First-principles data

At the r²SCAN level, USc3Li4Se8 in R-3m, No. 166 shows a total magnetic moment per formula unit of 3.00 μB.

According to r2SCAN+U, V7Ga8ZnO24 in P-3m1, No. 164 (remark: the magnetic order is undecided) has a total magnetic moment per formula unit of 13.00 μB.